Calculated properties

formula, symmetry, theory, result
orthorhombic Ca11Pd4In9, "Cmmm, #65", r2SCAN, nearest-neighbour bond length d(Ca–Pd) 2.91 Å; nearest-neighbour bond length d(Pd–In) 3.00 Å; In–In nearest-neighbor distance 3.03 Å; nearest-neighbour bond length d(Ca–In) 3.24 Å
orthorhombic Sc7Hf, "Immm, #71", r2SCAN, Sc–Sc nearest-neighbor distance 2.95 Å; Hf–Hf nearest-neighbor distance 3.18 Å
Li2H4TeO6, C2/c, r2SCAN+rVV10, nearest-neighbour bond length d(H–O) 0.99 Å; nearest-neighbour bond length d(Te–O) 1.87 Å; nearest-neighbour bond length d(Li–O) 2.07 Å
orthorhombic CeUPo4, "Imm2, #44", r2SCAN+rVV10, Po–Po nearest-neighbor distance 3.16 Å; nearest-neighbour bond length d(U–Po) 3.19 Å; nearest-neighbour bond length d(Ce–Po) 3.22 Å
rhombohedral KBa2IO6, "R-3, #148", r2SCAN, nearest-neighbour bond length d(I–O) 1.89 Å; nearest-neighbour bond length d(K–O) 2.53 Å; nearest-neighbour bond length d(Ba–O) 2.73 Å
FeRh4Zn2Ga, P4/mmm, r2SCAN, nearest-neighbour bond length d(Rh–Ga) 2.58 Å; nearest-neighbour bond length d(Rh–Zn) 2.58 Å; nearest-neighbour bond length d(Fe–Rh) 2.59 Å
orthorhombic Sr3Pd2As3, "Cmcm, #63", r2SCAN+rVV10, As–As nearest-neighbor distance 2.49 Å; nearest-neighbour bond length d(Pd–As) 2.52 Å; nearest-neighbour bond length d(Sr–Pd) 3.11 Å; nearest-neighbour bond length d(Sr–As) 3.13 Å
monoclinic Tl3Cd2SbO6, "C2/m, #12", r2SCAN, nearest-neighbour bond length d(Sb–O) 2.01 Å; nearest-neighbour bond length d(Cd–O) 2.28 Å; nearest-neighbour bond length d(Tl–O) 2.72 Å
monoclinic Sr2Mn3(HPO4)2(PO4)2, "P2_1/c, #14", r2SCAN+U, nearest-neighbour bond length d(H–O) 1.03 Å; nearest-neighbour bond length d(P–O) 1.52 Å; nearest-neighbour bond length d(Mn–O) 2.12 Å; nearest-neighbour bond length d(Sr–O) 2.55 Å
tetragonal Na6PbO5, "I4mm, #107", r2SCAN, nearest-neighbour bond length d(Pb–O) 2.11 Å; nearest-neighbour bond length d(Na–O) 2.20 Å
orthorhombic Ti4Ta2Ge5, "Ibam, #72", r2SCAN, nearest-neighbour bond length d(Ti–Ge) 2.48 Å; nearest-neighbour bond length d(Ta–Ge) 2.63 Å; Ge–Ge nearest-neighbor distance 2.65 Å
monoclinic NiRhZn4, "C2/m, #12", r2SCAN, nearest-neighbour bond length d(Ni–Zn) 2.56 Å; nearest-neighbour bond length d(Rh–Zn) 2.60 Å
Hg2AsP2Cl, C2/c, r2SCAN, P–P nearest-neighbor distance 2.19 Å; nearest-neighbour bond length d(As–P) 2.33 Å; nearest-neighbour bond length d(Hg–P) 2.45 Å; nearest-neighbour bond length d(Hg–Cl) 3.06 Å
Ba2Pd3Cu, R-3m, r2SCAN, nearest-neighbour bond length d(Pd–Cu) 2.75 Å; nearest-neighbour bond length d(Ba–Pd) 3.17 Å
orthorhombic Na2LiCuTe2, "Ibam, #72", r2SCAN, nearest-neighbour bond length d(Cu–Te) 2.71 Å; nearest-neighbour bond length d(Li–Te) 2.76 Å; nearest-neighbour bond length d(Na–Te) 3.16 Å
cubic LiRhCd2, "Fm-3m, #225", r2SCAN, nearest-neighbour bond length d(Li–Cd) 2.78 Å; nearest-neighbour bond length d(Rh–Cd) 2.78 Å
Y2Rh2Ag, P4/mbm, r2SCAN, nearest-neighbour bond length d(Y–Rh) 2.78 Å; nearest-neighbour bond length d(Rh–Ag) 2.87 Å
Co(ClO4)2, R-3, r2SCAN+rVV10, nearest-neighbour bond length d(Cl–O) 1.41 Å; nearest-neighbour bond length d(Co–O) 2.07 Å
rhombohedral PdCrTe3, "R-3, #148", r2SCAN, nearest-neighbour bond length d(Cr–Te) 2.72 Å; nearest-neighbour bond length d(Pd–Te) 2.73 Å
tetragonal CaPd2Al2, "I4/mmm, #139", r2SCAN, nearest-neighbour bond length d(Pd–Al) 2.51 Å; nearest-neighbour bond length d(Ca–Pd) 3.20 Å
rhombohedral Mg2PtGaO6, "R3, #146", r2SCAN, nearest-neighbour bond length d(Ga–O) 1.93 Å; nearest-neighbour bond length d(Pt–O) 1.98 Å; nearest-neighbour bond length d(Mg–O) 2.01 Å
rhombohedral Sr3Pd6PtB2, "R-3m, #166", r2SCAN, nearest-neighbour bond length d(Pd–B) 2.15 Å; nearest-neighbour bond length d(Pd–Pt) 2.89 Å; nearest-neighbour bond length d(Sr–Pd) 3.16 Å; nearest-neighbour bond length d(Sr–Pt) 3.27 Å
hexagonal CmPtAs, "P-6m2, #187", r2SCAN, nearest-neighbour bond length d(Pt–As) 2.48 Å; dNN(Cm–Pt) 3.18 Å
monoclinic CsSb2, "C2/m, #12", r2SCAN+rVV10, Sb–Sb nearest-neighbor distance 2.91 Å; nearest-neighbour bond length d(Cs–Sb) 3.81 Å